Simulation summary

DFT (r2SCAN) run on Na₃Y₂SbO₄ [P3̄m1] finished: unit cell volume (10 atoms) = 163.1 Å³
SevenNet-l3i5+D3(BJ) (machine-learned potential) run on MgSeO4 [I-4] finished: cell volume = 219.2 Å³, number of formula units Z = 2
DFT (r2SCAN) run on cadmium rhodium neptunium oxide CdRhNpO₆ [P3̄1c] finished: cell volume V (Z = 2) = 235.3 Å³
PET-MAD-S 1.6+D3(BJ) (machine-learned potential) run on Cs2Rb2AuIBr2 [Cmmm] finished: unit cell volume (Z = 2) = 736.0 Å³, volume per atom = 46.00 Å³
DFT (r2SCAN) run on WMo₉ intermetallic [P4/mmm] finished: volume of the conventional unit cell = 156.6 Å³, number of atoms in the cell = 10, volume per atom = 15.66 Å³
DFT-PBEsol run on tin lead silicide Sn₅Pb₂Si₃ [R3m] finished: unit cell volume (hexagonal axes) = 906.5 Å³, number of atoms in the cell = 30, volume per atom = 30.22 Å³
DFT-PBEsol run on MgB₂S₄ [I4/m] finished: volume of the unit cell = 235.0 Å³, number of formula units Z = 2
DFT (r2SCAN) run on europium tantalum sulfide EuTa₂S₆ [P3̄1m] finished: conventional cell volume = 217.2 Å³, number of atoms in the cell = 9
r2SCAN+rVV10 run on NbNi7Te3 [Cmcm] finished: volume of the unit cell (Z = 4) = 732.6 Å³
HSEsol run on rhombohedral BaTiO₃ [R3m] finished: unit cell volume (hexagonal axes) = 187.3 Å³, number of formula units Z = 3
DFT-PBEsol run on Cu₃Sn intermetallic [Pm3̄m] finished: unit cell volume = 55.25 Å³, number of formula units Z = 1, volume per atom = 13.81 Å³
DFT-PBEsol run on copper indium bismuth selenide CuIn₂BiSe₂ [I4̄m2] finished: cell volume (Z = 2) = 339.1 Å³
DFT-PBEsol run on Rb2MgSiTe4 [I-42m] finished: unit cell volume (Z = 2) = 539.0 Å³
r2SCAN+rVV10 run on sodium lithium silver arsenide Na₃Li₄Ag₂As₃ [Cc] finished: unit cell volume = 808.8 Å³, number of formula units Z = 4, volume per atom = 16.85 Å³
DFT (r2SCAN) run on calcium indium nitride Ca₂InN [Cmcm] finished: unit cell volume (16 atoms) = 351.4 Å³
DFT (r2SCAN) run on manganese iron scandium oxide MnFeSc₂O₆ [P2₁/c] finished: unit cell volume = 203.6 Å³, number of formula units Z = 2